First-principles data

B33 TiNi (space group Cmcm) was studied in r2SCAN, where its magnitude of C$_{Q}$(Ni) equals 14.8 MHz and its highest pure quadrupole resonance frequency of nickel equals 7.61 MHz.

Ga$_{2}$BaPo$_{4}$ (space group I422, No. 97) was studied in r²SCAN+rVV10, where its magnitude of C$_{Q}$(Ga) equals 2.39 MHz, its highest pure quadrupole resonance frequency of gallium equals 1.37 MHz, its EFG tensor eigenvalue V$_{zz}$ for Po equals -84.8 ×10²¹ V/m² and its η of the EFG at Po equals 0.24.

V$_{2}$Zr$_{2}$C$_{3}$ (space group C2/m, No. 12) was studied in r2SCAN, where its magnitude of C$_{Q}$(V) equals 6.08 MHz and its highest pure quadrupole resonance frequency of vanadium equals 1.28 MHz.

Within r2SCAN, CrTaP (space group P4/nmm, No. 129) is found to have a magnitude of C$_{Q}$(Cr) of 18.2 MHz, a highest pure quadrupole resonance frequency of chromium of 9.11 MHz, an EFG tensor eigenvalue V$_{zz}$ for P of 0.32 ×10²¹ V/m² and a η of the EFG at P of 0.00.

Within r2SCAN, CoLaCa$_{2}$Ba (space group P4/mmm, No. 123) is found to have a magnitude of C$_{Q}$(Ca) of 4.93 MHz, a highest pure quadrupole resonance frequency of calcium of 1.05 MHz, an EFG tensor eigenvalue V$_{zz}$ for La of -0.26 ×10²¹ V/m², a η of the EFG at La of 0.00, a magnitude of C$_{Q}$(La) of 1.30 MHz and a highest pure quadrupole resonance frequency of lanthanum of 0.278 MHz.

Eu$_{2}$SrNa$_{3}$Sb$_{3}$ (space group Amm2, No. 38) was studied in r²SCAN+rVV10, where its magnitude of C$_{Q}$(Eu) equals 223 MHz and its highest pure quadrupole resonance frequency of europium equals 66.9 MHz.

KCa(NH2)3 (space group P21/c) was studied in r2SCAN, where its magnitude of C$_{Q}$(Ca) equals 2.41 MHz and its highest pure quadrupole resonance frequency of calcium equals 0.508 MHz.

Within r2SCAN, Al$_{2}$AuPd (space group P4/mmm, No. 123) is found to have a magnitude of C$_{Q}$(Al) of 0.186 MHz and a highest pure quadrupole resonance frequency of aluminum of 0.056 MHz.

Pd$_{2}$CuBaF$_{8}$ (space group P-1, No. 2) was studied in r²SCAN+U, where its magnitude of C$_{Q}$(Cu) equals 112 MHz and its highest pure quadrupole resonance frequency of copper equals 62.9 MHz.

Nb$_{2}$La$_{2}$O$_{5}$Se$_{2}$ (space group I4/mmm, No. 139) was studied in r2SCAN, where its magnitude of C$_{Q}$(Nb) equals 28.3 MHz, its highest pure quadrupole resonance frequency of niobium equals 4.72 MHz, its EFG tensor eigenvalue V$_{zz}$ for Se equals 5.35 ×10²¹ V/m² and its η of the EFG at Se equals 0.00.

VMgO$_{2}$ (space group Fd-3m, No. 227) was studied in r²SCAN+U, where its magnitude of C$_{Q}$(V) equals 0.314 MHz, its highest pure quadrupole resonance frequency of vanadium equals 0.067 MHz, its EFG tensor eigenvalue V$_{zz}$ for O equals -0.31 ×10²¹ V/m², its η of the EFG at O equals 0.60, its magnitude of C$_{Q}$(O) equals 0.193 MHz and its highest pure quadrupole resonance frequency of oxygen equals 0.055 MHz.

Within r²SCAN+rVV10, Cs$_{2}$HF (space group R-3m, No. 166) is found to have a magnitude of C$_{Q}$(H) of 0.0009 MHz, a highest pure quadrupole resonance frequency of hydrogen of 0.0007 MHz, an EFG tensor eigenvalue V$_{zz}$ for F of -0.029 ×10²¹ V/m² and a η of the EFG at F of 0.00.